Calculated properties

| compound | symmetry | system | functional | remark | result |
|---|---|---|---|---|---|
| VMnGa2 | F-43m, no. 216 | - | SG4 | without LO-TO splitting | highest-frequency Γ mode without LO–TO splitting 266 cm⁻¹ |
| NaAgHfF6 | P-31c | - | DFT (r2SCAN) | - | E_f -3.19 eV atom⁻¹ |
| C12H12CdN12 | P-1 | (001) surface, ending in N over C (out of CH) and C, from the bulk band edges | r2SCAN+rVV10 | - | surface ionization potential 7.50 eV |
| CsRb3Se2 | Pmc21 | - | r2SCAN+rVV10 shifted to the HSE06 gap | - | n(0) 1.93; electronic part of the relative permittivity (εel) 3.74; refractive index at 589 nm 2.04; zero-frequency electronic birefringence Δn(0) 0.019; birefringence (λ = 589 nm) 0.026; Abbe number 11 |
| ScRh6P4 | P-6 | - | DFT (r2SCAN) | - | CIE 1976 lightness 76; CIE a* -3; b* (CIELAB color) 1; metric chroma C*ab 4 |
| ZnPtO3 | R-3, no. 148 | - | DFT (r2SCAN) | - | mass per unit volume 9.44 g cm⁻³; energy relative to competing phases 40 meV per atom; cohesive energy (E_coh) 4.15 eV atom⁻¹ |
| Y4N2Te2Se | C2/m, no. 12 | - | DFT (r2SCAN) | - | electronic part of the relative permittivity (εel) 8.20; lattice contribution to the static dielectric constant 17.4; index of refraction (n) 2.86; optical birefringence 0.342; normal-incidence reflectance below the band gap 0.233; electronic polarizability 36.8 Å³ per formula unit |
| hexagonal perovskite Ba3NiIr2O9 | - | - | DFT (r2SCAN) | - | mass per unit volume 8.16 g cm⁻³; energy relative to competing phases 16 meV per atom; cohesive energy (E_coh) 5.25 eV atom⁻¹; DOS at EF 0.48 per eV per atom |
| TiPd4Au2 | C2/m, no. 12 | - | DFT (r2SCAN) | - | ωp 3.76 eV; root-mean-square Fermi velocity 3.68 ×10⁵ m/s; ρ0λ product 13.9 ×10⁻¹⁶ Ω m²; minimum plasma frequency 3.43 eV; Drude plasma energy (maximum over directions) 4.25 eV; ρ × λ (best axis) 12.4 ×10⁻¹⁶ Ω m² |
| Sc2Zn16In | R3m, no. 160 | - | DFT (r2SCAN) | - | ρλ along the worst axis 21.4 ×10⁻¹⁶ Ω m² |
| Cs4Mg3H10 | Cmce, no. 64 | Cs self-interstitial (Cs_i), reservoirs: phases into which the host would decompose | r2SCAN with HSE06 band edges | further charges may be stable | defect formation energy E^f for a mid-gap Fermi level 1.15 eV |
| BaPt3Ge2 | C2/m | - | DFT (r2SCAN) | - | average Bader volume of Ba 22.7 Å³; average Bader volume of Pt 21.3 Å³; average Bader volume of Ge 15.2 Å³ |
| melt-quenched amorphous Hf0.5La0.39Al0.11O1.43N0.21 | - | - | r2SCAN+rVV10 | a learned potential made the glass | Cahill-Pohl minimum thermal conductivity at room temperature 0.82 W/(m·K); Cahill–Pohl κ_min(T → ∞) 0.89 W/(m·K); vL 4.65 km s⁻¹; vT 2.38 km s⁻¹ |
| TeO2(110) with an YF3(101) overlayer | - | - | r2SCAN+rVV10 | - | W_sep 0.50 J/m²; minimum atom–atom distance between film and substrate 2.27 Å; interface dipole (ID) 0.64 eV |
| Cs3NbSe3Te | R3m | - | DFT (r2SCAN) | - | hole effective mass (harmonic mean over directions) 1.794 m₀; maximum zone-centre vibrational frequency of the computational cell 316.9 cm⁻¹ |
| Sr4N2Se | Cmcm | - | DFT (r2SCAN) | - | electron band mass 0.34 m₀ |
| Cs3K2HgF9 | P-3m1, no. 164 | - | DFT (r2SCAN) | - | electron band mass 13.00 m₀ |
| β-Au2Al(100) surface | - | outermost layer half a layer of Au, subsurface half a layer of Au and Au | DFT (r2SCAN) | - | Au surface-atom displacement along the outward normal, referenced to the slab center -0.50 Å |
| anhydrite III (CaSO4) | P6422, no. 181 | - | DFT (r2SCAN) | - | mean on-site interatomic force constant (IFC) for Ca 114 N/m; mean on-site interatomic force constant (IFC) for S 1270 N/m; mean on-site interatomic force constant (IFC) for O 370 N/m |
| YbNb(PO4)2 | C2/m, no. 12 | - | DFT (r2SCAN) | - | E_f -2.75 eV atom⁻¹ |
| H5NBr2 | Imm2, no. 44 | same cell size and shape as H5NCl2 | HSE06+D3 | - | calculated energy band gap 5.96 eV |
| BiCuOSe | P4/nmm, no. 129 | H interstitial (H_i) | r2SCAN with HSE06 band edges | further charges may be stable | ε(+1/−1) − Ev 1.04 eV; Ec − ε(+1/−1) 0.09 eV |
| MgMo3S4 | P-1, no. 2 | free holes | HSE06 with spin–orbit coupling | - | S (600 K, doping 1e+18 cm⁻³) 720 μV K⁻¹; S (600 K, doping 1e+19 cm⁻³) 522 μV K⁻¹; S (600 K, doping 1e+20 cm⁻³) 326 μV K⁻¹; S (600 K, doping 1e+21 cm⁻³) 141 μV K⁻¹ |
| La2Rh2Ag | P4/mbm | - | DFT (r2SCAN) | - | ωp 3.28 eV; root-mean-square Fermi velocity 4.01 ×10⁵ m/s; ρ0λ product 19.6 ×10⁻¹⁶ Ω m²; minimum plasma frequency 3.18 eV; Drude plasma energy (maximum over directions) 3.48 eV; ρ × λ (best axis) 17.0 ×10⁻¹⁶ Ω m² |
| Zn2Ge2As3P | C2, no. 5 | - | DFT (r2SCAN) | - | shallow-donor binding energy in the hydrogenic effective-mass approximation 4.4 meV; donor Bohr radius 114.8 Å; static permittivity εs in the screened Coulomb potential of a point charge 14.2 |
| a-Ta0.7La0.3O2.2 on a 4H-SiC substrate | - | - | dielectric-dependent PBE0 | a learned potential made the glass | calculated Eg of the dielectric 5.723 eV |
| α-Al2O3 | - | C-Ti pair (C_Al–Ti_Al) | PBE0 | - | association energy for C_Al^{+1} + Ti_Al^{+1} -> (C_Al-Ti_Al)^{+2} (positive = bound) 0.56 eV |
| a-Ti0.6Si0.4O2 on an InGaAs2 substrate | - | - | DFT (r2SCAN) | a learned potential made the glass; this method failed its lab check | mass density of the insulator 2.701 g cm⁻³; high-frequency dielectric constant of the insulator 3.243 |
| BaSrCrTaO6 | F-43m, no. 216 | under 4 GPa | AM05 | not the ground state | largest single-site spin moment (m_max) 2.557 μB |
| AgInSe2(110)/CdSnAs2(110) junction | - | - | hybrid DFT (HSE06) | not checked against measurements | valence band step from the substrate to the film -0.54 eV; conduction band step from the substrate to the film 0.16 eV |
| LiCaFeN2(011) surface | P21/c, no. 14 | - | DFT (r2SCAN) | - | specific surface energy 1.20 J/m² |
| Pb3GeSn8S8Te2Se2 | Cm, no. 8 | - | PET-MAD-S 1.6 (machine-learned potential) | - | maximum zone-centre vibrational frequency of the computational cell 238.4 cm⁻¹ |